First-principles data

1. A15 Mo3Pt [Pm-3n]: r²SCAN cell volume V (8 atoms) 124.3 Å³, volume per atom 15.53 Å³
2. MgZn3O4 [I-42m]: r²SCAN cell volume V 189.4 Å³, number of formula units Z 2
3. SrPdAl2 [P21/m]: GGA-PBEsol (remark: doubtful: it relaxed to a cell whose proportions differ from the given one's by over 8%) cell volume V (Z = 2) 174.2 Å³
4. Na2MnSiO4 [Pc]: r²SCAN cell volume V (16 atoms) 208.2 Å³
5. KNi12B6 [R-3m]: r²SCAN cell volume V (hexagonal axes, Z = 3) 577.4 Å³, volume per atom 10.13 Å³
6. Y2ScInS6 [R3]: r²SCAN cell volume V (hexagonal axes, Z = 3) 704.7 Å³
7. CdS [P3m1]: PET-OMat-S+D3(BJ) (machine-learned potential) cell volume V (20 atoms) 503.9 Å³
8. TiAg2Ga [P63/mmc]: SevenNet-l3i5 (machine-learned potential) cell volume V (8 atoms) 140.5 Å³
9. AgTaO3 [R-3c]: CHGNet 0.3.0 (machine-learned potential) cell volume V (hexagonal axes) 374.2 Å³, number of atoms in the cell 30
10. CsRbAs2H2 [Cm]: GGA-PBEsol (remark: doubtful: it relaxed to a cell whose proportions differ from the given one's by over 8%) cell volume V 315.2 Å³, number of formula units Z 2, volume per atom 26.27 Å³
11. η-Hf3N2: r²SCAN cell volume V (hexagonal axes) 207.9 Å³, number of formula units Z 3
12. Pb2ZnTeO6 [R-3]: r²SCAN cell volume V (hexagonal axes, 30 atoms) 386.4 Å³
13. TlMnVCl6 [P312]: GGA-PBEsol cell volume V (Z = 1) 239.0 Å³, volume per atom 26.56 Å³
14. Pb3CdS2Se2 [R-3m]: GGA-PBEsol cell volume V (hexagonal axes) 608.0 Å³, number of formula units Z 3, volume per atom 25.33 Å³
15. GaGeO3 [P-31m]: r²SCAN cell volume V (10 atoms) 124.3 Å³, volume per atom 12.43 Å³
16. chalcopyrite AgTlSe2 [I-42d]: BEEF-vdW cell volume V 502.0 Å³, number of formula units Z 4, volume per atom 31.37 Å³